With r²SCAN+U, we obtain for the (100) surface of orthorhombic YFeO3 (Pnma) (ending in 2 O over Y, from the bulk band edges) a surface ionization potential (IP) of 6.25 eV. Calculations on the (001) surface of BaW2O6 (C2/m) (ending in half a plane of Ba over 3 O, from the bulk band edges) with r²SCAN+U yield a surface ionization potential (IP) of 2.44 eV. With r²SCAN+U, we obtain for a (112)-oriented surface of LiCaUF8 (I-4) (outermost layer F, subsurface F and F, from the bulk band edges) a surface ionization potential (IP) of 8.32 eV. With r2SCAN meta-GGA, we obtain for a (101)-oriented surface of Cu2BeSiSe4 (I-42m) (outermost layer half a layer of Be, subsurface Se, from the bulk band edges) a surface ionization potential (IP) of 5.28 eV. Calculations on the (110) surface of AsSe2 (C2/m) (ending in As over AsSe, from the bulk band edges) with r²SCAN+rVV10 yield a surface ionization potential (IP) of 4.96 eV. With HSE12, we obtain for the (110) surface of Ba4SbBr5 (C2/m) (14.2 Å film) a surface ionization potential (IP) of 4.24 eV. With r2SCAN meta-GGA, we obtain for a (011)-oriented surface of Ba(N3)Cl (P21/m) (outermost layer 3 N, subsurface Cl, from the bulk band edges) a surface ionization potential (IP) of 6.74 eV. With r²SCAN+U, we obtain for a (101)-oriented surface of melilite-type Ba2CoGe2O7 (outermost layer O (out of GeO), subsurface Ba, 2 O, Ge (out of GeO) and CoO, from the bulk band edges) a surface ionization potential (IP) of 4.63 eV.